Fe5NiAl6 (space group Cmmm) | r2SCAN + SOC | orbital moments (spins along a, Ni): 0.004 μB | orbital moments (spins along b, Ni): 0.005 μB